Calculated properties

monoclinic TaNbSb2O10 (Pm) by PET-OMat-S+D3(BJ) (machine-learned potential) -> conventional cell volume 195.7 Å³, number of formula units Z 1
Ag9InSn2 (P-6m2) by PET-OMAD-S (machine-learned potential) -> unit cell volume (12 atoms) 222.8 Å³, volume per atom 18.57 Å³
TiSi3O8 (C2) by LDA -> volume of the unit cell 395.6 Å³, number of formula units Z 2
Sc3VC2P2 (P-3m1) by r2SCAN -> unit cell volume (Z = 2) 228.6 Å³
Ta4BC2 (Cmcm) by r2SCAN -> volume of the unit cell 347.5 Å³, number of atoms in the cell 28, volume per atom 12.41 Å³
cubic perovskite calcium titanate by SevenNet-l3i5 (machine-learned potential) -> cell volume V 58.78 Å³, number of formula units Z 1
hexagonal Hf2GaC (P63/mmc) by optB88-vdW -> volume of the conventional unit cell (Z = 2) 131.4 Å³
hexagonal CoGaO3 (P63/mmc) by r2SCAN -> volume of the conventional unit cell (10 atoms) 96.86 Å³